DFT results

Formula	Functional	Remark	Result
Fe-B-P glass (26 at.% B and 7 at.% P, balance Fe)	r2SCAN	a learned potential made the glass	harmonic c_V at 500 K 0.546 J g⁻¹ K⁻¹; harmonic c_V at 600 K 0.558 J g⁻¹ K⁻¹
zinc indium tungsten oxide glass (In/(Zn+In+W) = 0.24, W/(Zn+In+W) = 0.16)	r2SCAN+rVV10	a learned potential made the glass	harmonic c_V at 100 K 0.190 J g⁻¹ K⁻¹; harmonic c_V at 150 K 0.268 J g⁻¹ K⁻¹; harmonic c_V at 200 K 0.326 J g⁻¹ K⁻¹; harmonic c_V at 250 K 0.369 J g⁻¹ K⁻¹; harmonic c_V at room temperature 0.400 J g⁻¹ K⁻¹; harmonic c_V at 400 K 0.439 J g⁻¹ K⁻¹